Simulation summary

Within SevenNet-l3i5 (machine-learned potential), tetragonal Cu2ZrF8 in I422, No. 97 is found to have a volume of the conventional unit cell of 300.6 Å³ and a number of formula units Z of 2.

Within PBEsol, CdSiCTe in P3m1 is found to have a unit cell volume of 86.42 Å³ and a number of atoms in the cell of 4.

hexagonal BaRh3Ni2 in P6/mmm, No. 191 was studied in SG4, where its volume of the unit cell (Z = 1) equals 97.91 Å³ and its volume per atom equals 16.32 Å³.

rhombohedral Al3GaO6 in R3, No. 146 was studied in PBE, where its cell volume V (hexagonal axes) equals 272.1 Å³ and its number of formula units Z equals 3.

Within HSE06, Cs2SnCd2Te4 in C2/m is found to have a volume of the conventional unit cell of 702.2 Å³, a number of formula units Z of 2 and a volume per atom of 39.01 Å³.

triclinic Ag2ScCl7 in P-1, No. 2 was studied in r²SCAN+rVV10, where its volume of the conventional unit cell equals 495.8 Å³ and its number of atoms in the cell equals 20.

orthorhombic GeSb (germanium antimonide) in Pmna, No. 53 was studied in HSE06, where its unit-cell volume (Z = 8) equals 382.3 Å³.

tetragonal HfW in P4/nmm, No. 129 was studied in rSCAN, where its unit-cell volume (4 atoms) equals 74.12 Å³.

Within r²SCAN, orthorhombic PNS in I212121, No. 24 is found to have a unit-cell volume of 207.3 Å³ and a number of atoms in the cell of 12.

rhombohedral Sr3YAl8 in R3m, No. 160 was studied in r²SCAN, where its unit cell volume (hexagonal axes) equals 811.4 Å³ and its number of atoms in the cell equals 36.

Within MACE-MPA-0 (machine-learned potential), PdNi5Al6 in C2/m is found to have a cell volume of 298.6 Å³, a number of formula units Z of 2 and a volume per atom of 12.44 Å³.

Within PBE, Li2CrFeO4 in I-4m2 is found to have a unit cell volume (16 atoms) of 142.6 Å³.

triclinic C28H14Br2N4 in P-1, No. 2 was studied in r²SCAN+D3(BJ), where its volume of the conventional unit cell (48 atoms) equals 517.4 Å³.

monoclinic HgPb2Br4 in C2/m, No. 12 was studied in PET-OMAD-S (machine-learned potential), where its cell volume V (14 atoms) equals 525.2 Å³.

monoclinic CsH2N in P21/m, No. 11 was studied in r²SCAN, where its cell volume V (8 atoms) equals 143.2 Å³.

orthorhombic NbSe5 in Cmcm, No. 63 was studied in vdW-DF3-opt2, where its conventional cell volume equals 589.0 Å³, its number of formula units Z equals 4 and its volume per atom equals 24.54 Å³.

tetragonal Sc2Co in I4/mcm, No. 140 was studied in RPBE, where its conventional cell volume equals 231.0 Å³ and its number of formula units Z equals 4.

Within r²SCAN, rhombohedral LaNi3 in R-3m, No. 166 is found to have a volume of the conventional unit cell (hexagonal axes) of 205.4 Å³ and a number of atoms in the cell of 12.

triclinic Pd4AuIn in P-1, No. 2 was studied in r²SCAN, where its unit cell volume equals 96.21 Å³ and its number of atoms in the cell equals 6.

Within MACE-MPA-0 (machine-learned potential), Cd8SeS3Te4 in Pm is found to have a unit cell volume of 510.4 Å³ and a number of formula units Z of 1.

Within r²SCAN, hexagonal CoAl3 in P63/mmc, No. 194 is found to have a volume of the unit cell of 110.0 Å³ and a number of atoms in the cell of 8.

Hf2CSi in R-3m was studied in PET-OMat-S (machine-learned potential), where its volume of the conventional unit cell (hexagonal axes, Z = 3) equals 187.9 Å³ and its volume per atom equals 15.65 Å³.

rock-salt TiC in Fm-3m was studied in LDA, where its unit cell volume (Z = 4) equals 77.83 Å³ and its volume per atom equals 9.729 Å³.

orthorhombic EuNi2Al3 in Cmcm, No. 63 was studied in PBE+U, where its volume of the unit cell (Z = 4) equals 413.3 Å³.